Computed values

With PET-MAD-S 1.6 (machine-learned potential), we obtain for LaPt2Zn3 (space group P6/mmm) a cell volume (6 atoms) of 108.6 Å³.
With r²SCAN+rVV10, we obtain for CaNi3Al2 (space group P6/mmm) a cell volume V (6 atoms) of 88.26 Å³ and a volume per atom of 14.71 Å³.
With r²SCAN+rVV10, we obtain for Sn₂ZrSiGe₄ (space group Pm, no. 6) a conventional cell volume of 214.9 Å³, a number of atoms in the cell of 8 and a volume per atom of 26.87 Å³.
Calculations on AgHgCdSiS₄ (space group I-4, no. 82) with GAM yield a unit cell volume (16 atoms) of 414.8 Å³.
Calculations on ZrCu₂Sb (zirconium copper antimonide) (space group P6₃/mmc, no. 194) with PET-OMat-S (machine-learned potential) yield a unit cell volume of 140.1 Å³, a number of formula units Z of 2 and a volume per atom of 17.52 Å³.
Calculations on WF₃ (tungsten(III) fluoride) (space group Pm-3m, no. 221) with r²SCAN+U+rVV10 yield a unit-cell volume (Z = 1) of 70.00 Å³.
With r²SCAN+D3(BJ), we obtain for BaIrAlO₆ (barium iridium aluminum oxide) (space group P312, no. 149) a cell volume of 126.2 Å³ and a number of formula units Z of 1.
With MACE-MPA-0 (machine-learned potential), we obtain for WPd2Au2 (space group Cm) a unit cell volume of 161.4 Å³ and a number of atoms in the cell of 10.
Calculations on SiC (carborundum) (space group P3m1, no. 156) with GFN1-xTB (tight binding) yield a unit-cell volume (8 atoms) of 91.89 Å³.
With MACE-MPA-0 (machine-learned potential), we obtain for intermetallic Ni₅CuAu₃ (space group Imm2, no. 44) a unit cell volume (18 atoms) of 242.3 Å³ and a volume per atom of 13.46 Å³.
With r²SCAN+rVV10, we obtain for Zn₂HgSe₃ (zinc mercury selenide) (space group P1, no. 1) a conventional cell volume of 265.2 Å³ and a number of formula units Z of 2.
Calculations on FrCsAgGaCl6 (space group F-43m) with PBEsol+SOC yield a unit cell volume (40 atoms) of 1053 Å³ and a volume per atom of 26.32 Å³.
With r²SCAN, we obtain for Pd6In3Hf2Ga (space group Cmmm) a conventional cell volume of 415.1 Å³ and a number of atoms in the cell of 24.
Calculations on PbSiC2 (space group P-4m2) with PBE+D3 yield a cell volume (Z = 1) of 55.59 Å³.
With r²SCAN, we obtain for intermetallic Ni₈Ag₅ZnIn₁₆ (space group P3m1, no. 156) a cell volume of 557.7 Å³ and a number of atoms in the cell of 30.
Calculations on intermetallic Y₃Ru₄Bi (space group C2/m, no. 12) with r²SCAN yield a unit-cell volume of 305.2 Å³ and a number of formula units Z of 2.
With r²SCAN+SOC, we obtain for intermetallic SrIn₅ (space group P6/mmm, no. 191) a unit cell volume (Z = 1) of 166.2 Å³ and a volume per atom of 27.70 Å³.
With GGA-PBEsol, we obtain for perovskite KVF3 (space group Pm-3m) (remark: not the ground state) a unit-cell volume (Z = 1) of 69.36 Å³ and a volume per atom of 13.87 Å³.
With SevenNet-l3i5 (machine-learned potential), we obtain for BeZn₃S₃Se (space group Cm, no. 8) a unit cell volume of 314.7 Å³, a number of formula units Z of 2 and a volume per atom of 19.67 Å³.
Calculations on CsCl₃ (cesium chloride) (space group R-3m, no. 166) with r²SCAN yield a unit-cell volume (hexagonal axes) of 592.1 Å³ and a number of formula units Z of 3.
With r²SCAN, we obtain for intermetallic OsTl₂ (space group I4/mmm, no. 139) a cell volume of 131.7 Å³, a number of atoms in the cell of 6 and a volume per atom of 21.96 Å³.
With GGA-PBEsol, we obtain for beta-lithium metagallate a unit cell volume of 172.6 Å³, a number of formula units Z of 4 and a volume per atom of 10.79 Å³.
Calculations on WGe₂ (tungsten digermanide) (space group P6₂22, no. 180) with GGA-PBEsol yield a volume of the conventional unit cell (Z = 3) of 134.4 Å³.
Calculations on NbCuGa (space group Amm2) with r²SCAN yield a cell volume V of 344.6 Å³, a number of atoms in the cell of 24 and a volume per atom of 14.36 Å³.